Simulation summary

Q: What does r2SCAN+rVV10 give for BaPb2F6 [P-62m]?
A: The mean atomic volume is 16.1 A^3/atom.

Task: estimate the LAK result for intermetallic TaRh₂Ga [I4/mmm, tetragonal].
Answer: mean atomic volume 15.3 A^3/atom